Simulation summary

- tetragonal Mn2ThAs2 [I4/mmm]: r2SCAN meta-GGA unit cell volume (10 atoms) 194.1 Å³
- Cd4MgS3Te2 [R3m]: DFT (PBEsol) cell volume V (hexagonal axes) 833.9 Å³, number of formula units Z 3
- Y4SiGeTe2 [Cmmm]: PET-OMAD-S (machine-learned potential) unit-cell volume (16 atoms) 419.0 Å³, volume per atom 26.19 Å³
- triclinic C10H4O2S4 [P-1]: r²SCAN+rVV10 unit cell volume (Z = 2) 503.2 Å³
- tetragonal ordered GaP0.5Sb0.5 [P-4m2]: r2SCAN meta-GGA unit cell volume 97.27 Å³, number of atoms in the cell 4, volume per atom 24.32 Å³
- monoclinic yttrium orthoniobate [P2/c]: HSE06 hybrid DFT unit-cell volume 145.8 Å³, number of formula units Z 2, volume per atom 12.15 Å³
- tetragonal In2ZnLa3 [P4/mmm]: PET-MAD-S 1.6 (machine-learned potential) volume of the unit cell (6 atoms) 172.7 Å³, volume per atom 28.78 Å³
- triclinic V2Ba2Se5 [P-1]: r2SCAN meta-GGA volume of the unit cell (Z = 8) 1998 Å³, volume per atom 27.75 Å³
- hexagonal BeScSi [P-6m2]: DFT (PBE) unit cell volume (3 atoms) 45.30 Å³
- HgGa4As4S [R3m]: r2SCAN meta-GGA volume of the unit cell (hexagonal axes) 698.7 Å³, number of atoms in the cell 30
- 4H-Ge [P63/mmc]: DFT-LDA unit cell volume (8 atoms) 174.4 Å³
- rhombohedral Be2Ti2C3 [R-3m]: r2SCAN meta-GGA cell volume V (hexagonal axes, Z = 3) 182.9 Å³
- rhombohedral ReIrTh2I2 [R3m]: r2SCAN meta-GGA unit cell volume (hexagonal axes) 588.2 Å³, number of formula units Z 3
- Ni2VGa [Fm-3m]: r2SCAN meta-GGA volume of the conventional unit cell (16 atoms) 189.3 Å³
- orthorhombic Bi2InZr2Hf4 [Amm2]: SCAN+rVV10 unit cell volume 404.7 Å³, number of atoms in the cell 18
- orthorhombic Hf2CaSrO6 [Imm2]: MACE-MPA-0 (machine-learned potential) unit cell volume 270.5 Å³, number of formula units Z 2
- orthorhombic Pt3Rh2V [Fddd]: r2SCAN meta-GGA unit-cell volume (Z = 8) 690.7 Å³
- tetragonal Ti2ZrGeO8 [I-4]: SG4 conventional cell volume 238.9 Å³, number of formula units Z 2, volume per atom 9.953 Å³
- tetragonal CoTaGe [P4_2/mmc]: MACE-MPA-0 (machine-learned potential) volume of the unit cell 95.34 Å³, number of formula units Z 2
- K2TiHF7 [P21/m]: r2SCAN meta-GGA cell volume V (Z = 2) 319.2 Å³
- 3C-SiC [F-43m]: r2SCAN meta-GGA volume of the unit cell 83.07 Å³, number of formula units Z 4, volume per atom 10.38 Å³
- hexagonal Mo3Ta4 [P6/mmm]: PET-MAD-S 1.6 (machine-learned potential) volume of the unit cell 120.4 Å³, number of atoms in the cell 7, volume per atom 17.20 Å³
- tetragonal ZnCoRhTa [I-4m2]: optB86b-vdW cell volume (8 atoms) 109.3 Å³
- orthorhombic GaZn5Mn2 [Pbam]: PET-OMat-S (machine-learned potential) unit cell volume (16 atoms) 220.8 Å³, volume per atom 13.80 Å³